DFT results

Formula; Symmetry; Method; Result
orthorhombic CsHg₂AlTe₄; I222; HSE06; "volume of the conventional unit cell 658.0 Å³; number of formula units Z 2"
SrGe3; P63/mmc; r2SCAN; volume of the conventional unit cell (8 atoms) 189.2 Å³
tetragonal MgMn₂Ni₄Al; I4₁/amd; r2SCAN; "volume of the conventional unit cell 397.8 Å³; number of formula units Z 4"
orthorhombic PdNi₃; Pmmm; EAM (force field); "volume of the conventional unit cell 48.15 Å³; number of atoms in the cell 4"
cubic Os₃Al; Fm3̄m; TM; "volume of the conventional unit cell 223.2 Å³; number of atoms in the cell 16"
Na2Li4Ti3Cl18; R-3; r2SCAN+rVV10; "volume of the conventional unit cell (hexagonal axes, Z = 3) 1791 Å³; volume per atom 22.11 Å³"
rhombohedral Ba₁₆MoGe₁₆Si₁₅; R3; r2SCAN; "volume of the conventional unit cell (hexagonal axes) 3864 Å³; number of atoms in the cell 144"
orthorhombic YSc₄InN₆; Pmmm; HSE06; volume of the conventional unit cell (12 atoms) 144.8 Å³
rhombohedral CuNiGe₄; R3̄m; LDA; "volume of the conventional unit cell (hexagonal axes, 18 atoms) 279.1 Å³; volume per atom 15.50 Å³"
monoclinic Pd₂Ag₅; C2/m; PET-OMat-S (machine-learned potential); "volume of the conventional unit cell 237.5 Å³; number of formula units Z 2"
rhombohedral In₄AlSb₅; R3m; BEEF-vdW; "volume of the conventional unit cell (hexagonal axes) 1078 Å³; number of atoms in the cell 30"
tetragonal SnGeSe₄; P4̄2c; revTPSS; volume of the conventional unit cell (12 atoms) 352.3 Å³